Simulation summary

crystal  symmetry  method  cohesive energy by diffusion Monte Carlo [eV per atom]
rhombohedral NaSbBrF₃  R32  diffusion Monte Carlo on cohesion (with LDA's fixed nodes)  3.48
ScMgCF  P63mc  diffusion Monte Carlo on cohesion (with LDA's fixed nodes)  5.06
orthorhombic silicon nitride imide (Si₂N₃H)  Cmc2₁  diffusion Monte Carlo on cohesion (with LDA's fixed nodes)  5.48
tetragonal carbon dioxide (CO₂)  P4₂/mnm  diffusion Monte Carlo on cohesion (with LDA's fixed nodes)  5.73
cubic Li₆MgI₈ (lithium magnesium iodide)  Fm-3m  diffusion Monte Carlo on cohesion (with LDA's fixed nodes)  2.86
AlSi5B23  Cm  diffusion Monte Carlo on cohesion (with LDA's fixed nodes)  5.70